cubic TiZn2O4 (space group Fd-3m) by LDA => conventional cell volume 575.6 Å³, number of atoms in the cell 56
orthorhombic TaCu2LiSeS3 (space group Ima2) by r²SCAN => conventional cell volume 745.6 Å³, number of atoms in the cell 32
filled skutterudite Fe4LaSb12 by GGA-PBE => conventional cell volume 778.1 Å³, number of formula units Z 2
rhombohedral ZnSbAs (space group R3m) by rev-vdW-DF2 => conventional cell volume (hexagonal axes) 200.7 Å³, number of atoms in the cell 9, volume per atom 22.30 Å³
Sc2Hf3Sb3 (space group Cmcm) by r²SCAN => conventional cell volume 697.6 Å³, number of atoms in the cell 32
cubic Sr3B2N4 (space group Pm-3m) by r2SCAN+rVV10 => conventional cell volume 440.4 Å³, number of atoms in the cell 27, volume per atom 16.31 Å³
rock-salt RbI (space group Fm-3m) by BLYP => conventional cell volume (Z = 4) 449.4 Å³
tetragonal ZnPd2Ti (space group I4/mmm) by r²SCAN => conventional cell volume (Z = 2) 116.2 Å³